Simulation summary

Task: estimate the r2SCAN+rVV10 result for Ag2MnInSe4 (space group I-4, #82).
Answer: average volume of silver atoms by Bader partitioning 23.0 Å3, average volume of manganese atoms by Bader partitioning 14.6 Å3, average volume of indium atoms by Bader partitioning 20.9 Å3 and average volume of selenium atoms by Bader partitioning 31.7 Å3

Task: estimate the r2SCAN+rVV10 result for FeOTe (space group Pmma, #51).
Answer: average volume of iron atoms by Bader partitioning 10.1 Å3, average volume of oxygen atoms by Bader partitioning 12.8 Å3 and average volume of tellurium atoms by Bader partitioning 27.3 Å3

Task: estimate the r2SCAN+rVV10 result for C6H10O3 (space group P3_2, #145).
Answer: average volume of carbon atoms by Bader partitioning 7.5 Å3, average volume of hydrogen atoms by Bader partitioning 6.3 Å3 and average volume of oxygen atoms by Bader partitioning 16.1 Å3

Q: What does DFT-r2SCAN give for Mg3MnTa2N6 (space group C2/m, #12)?
A: The average volume of magnesium atoms by Bader partitioning is 4.7 Å3, the average volume of manganese atoms by Bader partitioning is 9.0 Å3, the average volume of tantalum atoms by Bader partitioning is 9.7 Å3 and the average volume of nitrogen atoms by Bader partitioning is 14.0 Å3.